First-principles data

SrLa4Pd4 (I4/m, tetragonal) by DFT-r2SCAN -> hyperbolic bandwidth 0.00 eV, mean interband ε″ (800–2500 nm) 33
Co7Pt3 (C2/m, monoclinic) by DFT-r2SCAN -> second-order elastic constant C46 -8.4 GPa
scandium triiodide (ScI3) (R-3, rhombohedral), zinc substituting for scandium (ZnSc) by DD-RSH-CAM (remark: further charges may be stable) -> acceptor ionization energy (0/−1) 0.81 eV, (0/−1) level's depth below the conduction band minimum 3.17 eV
Ti4GeC3 (P63/mmc, hexagonal) by DFT-r2SCAN -> temperature coefficient of resistivity at 300 K 0.45 % per K, resistivity ρ at T = 77 K 1.9 μΩ-cm, electrical resistivity ρ at 300 K of a 8 nm wire oriented along the most favourable of the three axes 36 μΩ-cm, current-weighted electron mean free path at 300 K 9.2 nm, Drude relaxation time at 300 K 16 fs, κe (Wiedemann–Franz, 300 K) 36 W m⁻¹ K⁻¹
MgCo (Fd-3m) by PBEsol+DMFT at 600 K with a fixed double counting -> magnetic-ion contribution to the states at the poorer edge of the DMFT gap (0 if there is no gap or a wide band sets it) 0.00 %, average long-lived magnetic moment of the Co atoms from DMFT 0.40 μ_B
Ag3VSe3S (R3m, rhombohedral), silver monovacancy (v(Ag)) by r2SCAN+rVV10 with HSE06 band edges -> acceptor ionization energy (0/−1) 0.20 eV, (0/−1) level's depth below the conduction band minimum 1.35 eV
a-Al0.4286O0.4286N0.1429, electrons trapped by the film itself, ⟨…⟩ over sites by DFT-HSE06 (remark: this method missed its lab check in oxides; a learned potential made the glass; only 1 of 6 sites gave a value) -> vertical level position in the gap measured from EV, charge change -1 to -2 5.65 eV, energy separation from the vertical -1 → -2 level up to the conduction band edge -1.05 eV
Mo3ReS4Se4 (Imm2) by HSE12 (remark: doubtful: the average over energy may be far from the value at the Fermi level itself, and can even change the other way) -> density of electronic states g(E) within roughly 0.4 eV on either side of the Fermi level 0.166 states/eV per atom
CaZr4Se8 (R-3m, rhombohedral) by r2SCAN+rVV10 (remark: metallic, and in good metals electrons carry most of the heat) -> Pugh ratio (K/G) 1.42, compressional wave velocity 4.02 km s⁻¹, shear-wave speed cs 2.42 km s⁻¹, mean sound velocity vm 2.68 km s⁻¹, θD 270 K, theoretical minimum κL 0.56 W m⁻¹ K⁻¹
Cs2NbI4Br2 (I4/mmm, tetragonal) by r2SCAN+rVV10 shifted to the HSE06 gap -> RI at 589 nm (polarization ⊥ c) 2.24, refractive index along the c axis at 589 nm 2.30
C8H8N2O2 (P-1, triclinic) by r2SCAN+rVV10 -> conduction-band density-of-states effective mass 7.9 m₀, effective conduction band density of states (300 K) 5.5e+20 per cm³, energy difference between the first and second conduction bands 0.06 eV, hole eff. mass 17 m₀, hole density-of-states effective mass 18 m₀, valence-band effective DOS at 300 K 1.9e+21 per cm³
PbCdSn2Se4 (Imma, orthorhombic) by PET-OMat-S (machine-learned potential) -> volume per atom 27 Å³/atom
InGaN (In content 6.25%)–In0.25Al0.5Ga0.25N heterointerface grown on ZnO(10−10) by HSE06 + SOC -> computed band gap Eg of the first layer 2.889 eV, computed band gap Eg of the second layer 2.984 eV
monoclinic zirconium oxide, titanium-nitrogen pair (TiZr–NO) by DFT-r2SCAN (remark: N_O–Ti_Zr(+5) may not be converged) -> pairing energy ((N(O)–Ti(Zr))••••• formed from N(O)••••• + Ti(Zr)×, positive = bound) 0.89 eV
MgNiFeSnSe4 (Pmmm, orthorhombic) by r2SCAN+rVV10 -> computed VBM–CBM gap 0.0 eV
LaY3O6 (R3, rhombohedral) by DFT-r2SCAN -> lowest optical-branch frequency at the BZ center (negative for an imaginary mode) 127.8 cm^-1, direction-averaged optical dielectric constant 3.991, zero-frequency electronic refractive index (directional average) 1.998, birefringence (ne − no) -0.053
K2LiAgCl4 (Imma) by r2SCAN+rVV10 shifted to the HSE06 gap -> n(0) 1.69, electronic dielectric constant 2.86, optical constant n at 589 nm 1.71, long-wavelength refractive-index anisotropy 0.015, Δn(589 nm) 0.017, V-number 45
SrCaZnP2 (Cmc21, orthorhombic), lithium substituting for strontium (LiSr), in the growth limit that most favours this defect by r2SCAN with HSE06 band edges -> E_form at the VBM (q = 0) 1.47 eV, E_form at the VBM (q = -1) 1.49 eV
La3MnPt8 (R3m) by DFT-r2SCAN -> manganese site moment 4.45 μ_B
YPt6Ge (P4/mmm, tetragonal) by DFT-r2SCAN -> ε2^inter(3 eV) 19, ε2^inter(5 eV) 9.2
In2GeS4 (C2/m, monoclinic) by HSE06 + SOC -> intrinsic electrical conductivity in the most conductive direction divided by the relaxation time at 600 K 0.00022 ×10¹⁸ per Ω m s, intrinsic electrical conductivity in the most conductive direction divided by the relaxation time at 900 K 0.016 ×10¹⁸ per Ω m s, electrical conductivity divided by relaxation time (undoped, second-best conducting axis, 600 K) 0.00017 ×10¹⁸ per Ω m s, electrical conductivity divided by relaxation time (undoped, second-best conducting axis, 900 K) 0.014 ×10¹⁸ per Ω m s, undoped electrical conductivity over relaxation time along the third principal axis at 600 K 7.6e-05 ×10¹⁸ per Ω m s, undoped electrical conductivity over relaxation time along the third principal axis at 900 K 0.0063 ×10¹⁸ per Ω m s
Heusler Co2TiAl (Fm-3m) by DFT-r2SCAN -> bulk modulus 173 GPa
alpha-NbO2 (I41/a), F on O's site, site 16f at 0.12 0.02 0.75 by DD-RSH-CAM (remark: further charges may be stable; The perfect crystal gains by a distortion that a defect or a carrier set off in another calculation, so it is probably unstable at 0 K, and these numbers are for the undistorted form) -> (+1/0) level relative to the valence band maximum 1.08 eV, donor ionization energy (+1/0) 0.44 eV
La6In2NF (Fm-3m, cubic) by r2SCAN+rVV10 -> ε2^inter(3 eV) 6.2, ε2^inter(5 eV) 6.6
In2AlAsSe3 (Cm, monoclinic), valence-band holes by HSE06 + SOC -> maximum PF/τ at 300 K 12 ×10¹⁰ W/(m K² s), maximum PF/τ at 600 K 21 ×10¹⁰ W/(m K² s), maximum PF/τ at 900 K 27 ×10¹⁰ W/(m K² s)
pyrochlore lanthanum stannate by PBE0 -> computed minimum direct band gap 5.195 eV [lab value: band gap 4.5 eV (pyrochlore)]
Sr4Au2In5 (P2/m, monoclinic) by DFT-r2SCAN -> formation energy from the elements -0.6 eV per atom
SrLaRh (P3m1, trigonal) by r2SCAN+rVV10 -> closest La–Rh contact distance 2.75 Å, closest Sr–Rh contact distance 3.06 Å
tetragonal barium tungsten oxide, for T = 300 K by DFT-r2SCAN -> cutoff frequency for 50% of the phonon heat transport 42 cm^-1, cutoff frequency for 90% of the phonon heat transport 143 cm^-1
Cs5Nb2S4Cl9 (Immm, orthorhombic) by r2SCAN+rVV10 -> bulk modulus 19 GPa
Ba2PtAu (Amm2, orthorhombic) by DFT-r2SCAN -> ε2^inter(0.5 eV) 10, ε2^inter(0.75 eV) 6.4, ε2^inter(1 eV) 6.3, ε2^inter(1.25 eV) 5.9, ε2^inter(1.5 eV) 6.1, ε2^inter(2 eV) 14
Mn2CoPt2Ni (P4mm, tetragonal) by DFT-r2SCAN (remark: not the ground state) -> C13 155.7 GPa, C33 222.3 GPa, C44 98.02 GPa, largest atomic spin magnetic moment 4.116 μ_B, Poisson's ratio (Voigt–Reuss–Hill average) 0.318, vL (polycrystal) 4.745 km s⁻¹